Computed values

- W2Cu (space group #164): SevenNet-0 (machine-learned potential) softest optical mode frequency at q = 0 (negative if unstable) 71.62 1/cm
- ordered GeAs0.25P0.75 (space group #107), at 3 GPa: r²SCAN softest optical mode frequency at q = 0 (negative if unstable) 79.74 1/cm
- HfPt2 (space group #139): r²SCAN softest optical mode frequency at q = 0 (negative if unstable) 84.99 1/cm
- KHBr2 (space group #166), -3.6% uniaxial strain along [1-100]: PBEsol softest optical mode frequency at q = 0 (negative if unstable) 52.86 1/cm
- NaAlSi (space group P4/nmm), -1% biaxial strain in the (001) plane: PBEsol softest optical mode frequency at q = 0 (negative if unstable) 110.7 1/cm
- Pb5GeSe6 (space group #12): MACE-MPA-0 (machine-learned potential) softest optical mode frequency at q = 0 (negative if unstable) -64.47 1/cm
- SrMn2As2 (space group #164): PET-OMat-S (machine-learned potential) (remark: not the ground state) softest optical mode frequency at q = 0 (negative if unstable) 76.61 1/cm
- AgInGeSe4 (space group I-4), +0.5% uniaxial strain along [001]: HSE06 softest optical mode frequency at q = 0 (negative if unstable) 46.99 1/cm
- MgZnGeS4 (space group I-4), on the lattice of CdZnGeS4: PBEsol softest optical mode frequency at q = 0 (negative if unstable) 101.4 1/cm, one-third of the trace of the high-frequency dielectric tensor 5.729, mean long-wavelength refractive index 2.393, ne − no 0.092
- ordered Mg0.75Zn0.25Se (space group #123): PBEsol softest optical mode frequency at q = 0 (negative if unstable) -31.21 1/cm
- Al5N2As3 (space group R3m): SevenNet-0 (machine-learned potential) softest optical mode frequency at q = 0 (negative if unstable) 52.86 1/cm
- Cu2Sb-type manganese aluminum germanide (space group #129): HSEsol (remark: doubtful) softest optical mode frequency at q = 0 (negative if unstable) 116.8 1/cm
- ZrCr2SiC4 (space group #156): PBEsol softest optical mode frequency at q = 0 (negative if unstable) 86.84 1/cm
- LaAgSb2 (space group #129): HSE06 softest optical mode frequency at q = 0 (negative if unstable) -31.68 1/cm
- CaMg2P2O8 (space group #148): SevenNet-0 (machine-learned potential) softest optical mode frequency at q = 0 (negative if unstable) -93.56 1/cm
- barium orthogermanate (space group #139): MACE-MPA-0 (machine-learned potential) softest optical mode frequency at q = 0 (negative if unstable) 89.75 1/cm
- Ba2CoAl (space group #160), on the lattice of Ba2CoGa: HSE06 softest optical mode frequency at q = 0 (negative if unstable) 28.94 1/cm
- Ga2AlPAs2 (space group P3m1): r²SCAN softest optical mode frequency at q = 0 (negative if unstable) 61.11 1/cm, κl,avg (300 K) 37.12 W/m-K, lattice thermal conductivity perpendicular to the c axis at 300 K 41.02 W/m-K, lattice contribution to the c-axis thermal conductivity at 300 K 29.31 W/m-K, mean phonon thermal conductivity κph at 300 K, excluding phonon-isotope scattering 37.81 W/m-K
- 3R-tantalum disulfide (space group #160), -1% uniaxial strain along [0001]: r2SCAN+D3(BJ) softest optical mode frequency at q = 0 (negative if unstable) 233.3 1/cm
- Ta2Co3Cu (space group #166), +6.75% shear strain between [0001] and [1-100]: HSE06 softest optical mode frequency at q = 0 (negative if unstable) -56.42 1/cm
- CuAu-ordered CuInS2 (space group P-4m2), +3% biaxial strain in the (100) plane, other dimensions held: PBEsol softest optical mode frequency at q = 0 (negative if unstable) 69.16 1/cm
- NbCoNiAl (space group #216), at 4.5 GPa: HSE06 (remark: doubtful) softest optical mode frequency at q = 0 (negative if unstable) 203.7 1/cm
- SrSn2Ge2 (space group #164): PET-OMat-S (machine-learned potential) softest optical mode frequency at q = 0 (negative if unstable) 66.85 1/cm
- hexagonal CsMgCl3 (space group P63/mmc): r²SCAN softest optical mode frequency at q = 0 (negative if unstable) 36.90 1/cm
- Ti4In2CO (space group P-3m1): PET-OMat-S (machine-learned potential) softest optical mode frequency at q = 0 (negative if unstable) 64.95 1/cm
- AgBiF4 (space group #141): HSE06 softest optical mode frequency at q = 0 (negative if unstable) -50.27 1/cm
- Ga4C3 (space group #166), on the lattice of Al4C3: HSE06 softest optical mode frequency at q = 0 (negative if unstable) 98.42 1/cm
- sulfur (space group #63), at 2 GPa: HSE06+D3 softest optical mode frequency at q = 0 (negative if unstable) -54.40 1/cm
- Mg3ZnSi2O8 (space group R-3m): PBEsol softest optical mode frequency at q = 0 (negative if unstable) 136.6 1/cm, one-third of the trace of the high-frequency dielectric tensor 3.346, mean long-wavelength refractive index 1.829, ne − no -0.032
- ordered Sn0.625Si0.375 (space group #38): PET-OMAD-S (machine-learned potential) softest optical mode frequency at q = 0 (negative if unstable) 27.04 1/cm
- CaLaAuGa (space group #216): PBEsol softest optical mode frequency at q = 0 (negative if unstable) 61.47 1/cm
- B5N4As (space group #44): r²SCAN softest optical mode frequency at q = 0 (negative if unstable) 224.9 1/cm